DFT results

optB86b-vdW predicts that Mg2ScNbO6 (space group R3, rhombohedral) has a theoretical smallest direct gap of 3.866 eV.
r2SCAN predicts that KTlZnF6 (space group P-31c) has a hull distance of 37 meV per atom, a cohesive energy of 3.52 eV atom⁻¹, a density ρ of 4.60 g/cc and a formation energy per atom including spin-orbit coupling of -2.429 eV atom⁻¹.
evGW0@r2SCAN gives SrTi3O7 (space group P21/m) (-1% uniaxial strain along [100]) a theoretical smallest direct gap of 5.170 eV.
r2SCAN+rVV10 predicts that KInHfTe3 (space group P2_1/m, monoclinic) has an In quadrupolar coupling constant CQ (absolute value) of 65.9 MHz, a max. NQR freq. (In) of 10.9 MHz, an electric field gradient (EFG) Vzz at hafnium nuclei of -3.31 ×10²¹ V/m², an EFG asymmetry parameter η at the Hf site of 0.70, a Hf quadrupolar coupling constant CQ (absolute value) of 270 MHz and a max. NQR freq. (Hf) of 54.8 MHz.
r2SCAN gives a random alloy of Co2MnGe0.75Ga0.25 (space group Fm-3m, cubic) an average volume per atom of 11 Å^3/atom.
r2SCAN+rVV10 gives the WSe2 homobilayer a normal traction–separation stiffness of 70.7 GPa/nm, an interfacial shear stiffness of 24.4 GPa/nm and a vertical distance between the layers' facing surface atoms of 3.256 Å.
r2SCAN with HSE06 band edges predicts that a scandium substitutional on zirconium (Sc_Zr) in Cs2ZrF6 (space group P-3m1, trigonal) (remark: further charges may be stable) has an emission FWHM at 300 K for electron capture in charge state 0 of 0.99 eV.
r2SCAN+rVV10 with HSE06 band edges predicts that Bi2GeO5(100) [Cmc2_1]/Mg2Si(111) [Fm-3m] has a band offset VBM(film) − VBM(substrate) of -3.13 eV and a band offset CBM(film) − CBM(substrate) of -0.139 eV.
r2SCAN predicts that a CmSi2(001) slab (space group I4_1/amd, tetragonal) (terminated by Si over Cm) has an azimuthally averaged tensile surface stress of 0.0 N/m.
HSE06 predicts that a complex of a molybdenum substitutional on indium and an oxygen self-interstitial (Mo_In–O_i) in cubic In2O3 has a metastable transition level ε(3+/2+) measured from the VBM of 1.46 eV, a metastable transition level ε(3+/2+) measured down from the CBM of 1.15 eV, a metastable transition level ε(2+/1+) measured from the VBM of 0.89 eV and a metastable transition level ε(2+/1+) measured down from the CBM of 1.71 eV.
r2SCAN+U shifted to the HSE06 gap predicts that ErCrO4 (space group I4122) (remark: 4f levels left out) has a theoretical absorption threshold measured from the band-gap energy of 0.39 eV, a threshold energy for direct absorption of 10 per micrometer of 2.35 eV, a direct contribution to the absorption coefficient at 589 nm of 0.00 per μm and an ideal PCE at 0.5 μm absorber thickness (direct transitions only) of 9.2 %.
r2SCAN+rVV10 predicts that Ba(OH)I·4H2O (space group P-1) has a C45 of 0.1 GPa, a C46 of 0.5 GPa and a C56 of -0.7 GPa.
r2SCAN+rVV10 predicts that SrBi2Ta2O9(100) [Cmc2_1] with a SrHCl(001) [P4/nmm] overlayer has a work per unit area to separate the interface into two free surfaces of 0.54 J/m^2, a shortest distance across the interface of 2.84 Å and an interface dipole Δ of -0.45 eV.
r2SCAN gives Ba3MgGe2 (space group Ibam, orthorhombic) a mean on-site force constant Φii of Ba of 51 N/m, a mean on-site force constant Φii of Mg of 51 N/m and a mean on-site force constant Φii of Ge of 58 N/m.
HSE06 predicts that SrCaRu2O6 (space group Amm2, orthorhombic) has an electronic density of states near the Fermi level (within about 0.4 eV) of 0.309 states/eV per atom.
r2SCAN+rVV10 with HSE06 band edges predicts that Sn(100) on a LaAlO3(11−20) substrate has a Schottky barrier Φn of 1.52 eV.
r2SCAN gives MnTiVSe2S2 (space group Cm, monoclinic) a shear modulus of 39.1 GPa, a Young's modulus of 97.1 GPa, a Poisson's coefficient ν of 0.24, a density ρ of 4.64 g/cc, an inverse volume compressibility of 62.1 GPa and a Ranganathan–Ostoja-Starzewski anisotropy index of 0.19.
r2SCAN gives Pd5Sb (space group C2/m, monoclinic) a bulk elastic modulus of 172 GPa.
r2SCAN predicts that AgAlS2 (space group Pna21) has a nearest-neighbour bond length d(Al–S) of 2.25 Å and a nearest-neighbour bond length d(Ag–S) of 2.54 Å.
r2SCAN+rVV10 predicts that Na2SrCdAs2 (space group Pmc2_1, orthorhombic) has a hull distance of 0.0 meV per atom, a cohesive energy of 2.77 eV atom⁻¹ and a density ρ of 4.44 g/cc.
r2SCAN predicts that IrGeP (space group Pmn2_1, orthorhombic) has a P a-axis RMS displacement at 298 K of 0.062 Å, a u_rms(P) along b at 298 K of 0.057 Å and a P c-axis RMS displacement at 298 K of 0.057 Å.
r2SCAN predicts that Na2Zn3F8 (space group C2/m, monoclinic) has a me*[010] of 0.53 m₀, a conduction-band effective mass along c of 0.54 m₀ and a me* (⊥ bc) of 0.61 m₀.
r2SCAN+rVV10 gives amorphous Ge2Te3 (remark: a learned potential made the glass) a density ρ of 5.51 g/cc.
r2SCAN+D3(BJ) predicts that Zn3InAlS6 (space group R3m, rhombohedral) has a theoretical smallest direct gap of 0.211 eV.